| formula | space group | case | functional | conduction band minimum below the vacuum level [eV] |
|---|---|---|---|---|
| AgCu3O2 | R-3m | (02-21) surface, ending in O over AgCu3, from the bulk band edges | HSE06 | 3.8 |